Simulation summary

Calculations on Ag2In3 in P-3m1 with MACE-MPA-0 (machine-learned potential) yield a unit cell volume (5 atoms) of 118.8 Å³ and a volume per atom of 23.75 Å³.

With GGA-PBEsol, we obtain for K2AgSbI6 in Fm-3m a unit-cell volume of 1629 Å³ and a number of formula units Z of 4.